DFT results

GeCO₄ (F-43m, no. 216) | PBE | static permittivity 7.2
BeAl₂O₄ (beryllium aluminum oxide) (R32, no. 155) | r2SCAN | static permittivity 4.3; vs experimental value: BeAl2O4 (chrysoberyl, Pnma): static permittivity 8.93
B2 TlCl | r2SCAN+rVV10 | static permittivity 39.2; vs experimental value: static permittivity 31.9 (table mostly at 300 K)
corundum-type In₂O₃ (R-3c, no. 167), applied [1-100]–[0001] shear of +1.5% | r2SCAN | static permittivity 12.1